## ZnAg2SiSSe3 (Cm)
r²SCAN+D3(BJ) results
cell volume (Z = 2): 364.6 Å³
volume per atom: 22.79 Å³

## CaNH (Pnma)
r2SCAN results
cell volume (12 atoms): 136.7 Å³
volume per atom: 11.39 Å³

## VN (P63/mmc)
PET-OMAD-S (machine-learned potential) results
cell volume: 33.60 Å³
number of atoms in the cell: 4

## ScVTa2O8 (Imm2)
MACE-MPA-0 (machine-learned potential) results
cell volume: 285.5 Å³
number of atoms in the cell: 24

## AlZnOsTa (F-43m)
r²SCANh results
cell volume: 237.0 Å³
number of atoms in the cell: 16
volume per atom: 14.81 Å³

## L10 PdPt (P4/mmm)
HSE06 results
cell volume (Z = 1): 29.84 Å³
volume per atom: 14.92 Å³

## Sn6PdCa (P4/mmm)
PET-OMAD-S (machine-learned potential) results
cell volume: 216.8 Å³
number of atoms in the cell: 8

## Ag2CuTeS3I (Cm)
PBE results
cell volume: 405.8 Å³
number of atoms in the cell: 16

## Pb2NbO4 (I4/mmm)
HSE06 results
cell volume (14 atoms): 210.7 Å³

## AlFeMn (P4/nmm)
PBEsol results
cell volume: 68.50 Å³
number of atoms in the cell: 6

## Ru3Mn (P4/mmm)
PET-OMat-S (machine-learned potential) results
cell volume (4 atoms): 52.97 Å³

## AlCoPt (C2/m)
PBEsol results
cell volume (Z = 4): 154.8 Å³

## Hf3TaC4 (Cmmm)
LDA results
cell volume: 186.5 Å³
number of atoms in the cell: 16

## NiCr2CAs (Amm2)
PBE results
cell volume (20 atoms): 225.4 Å³

## AlTaSi (Cmcm)
r2SCAN results
cell volume (12 atoms): 183.0 Å³

## VMnLiF6 (P42nm)
MACE-MPA-0 (machine-learned potential) results
cell volume: 226.9 Å³
number of atoms in the cell: 18
volume per atom: 12.61 Å³

## YLiSbH (P-6m2)
PBE results
cell volume (4 atoms): 68.08 Å³

## alpha-InCuSe2
r²SCAN+D4 results
cell volume (Z = 4): 388.4 Å³

## Ag2KRbTe2 (C2/m)
r2SCAN results
cell volume: 397.7 Å³
number of atoms in the cell: 12
volume per atom: 33.14 Å³

## Hf2CSb (R-3m)
PET-OMat-S (machine-learned potential) results
cell volume (hexagonal axes, 12 atoms): 212.3 Å³

## BiSbGa2O6 (Cm)
PBEsol results
cell volume: 257.8 Å³
number of atoms in the cell: 20
volume per atom: 12.89 Å³

## TaHf3C (Pm-3m)
MACE-MPA-0 (machine-learned potential) results
cell volume (Z = 1): 90.08 Å³
volume per atom: 18.02 Å³

## rock-salt TiC (Fm-3m)
LDA results
cell volume (Z = 4): 77.54 Å³

## Y2RhSb (Amm2)
r2SCAN results
cell volume (8 atoms): 194.5 Å³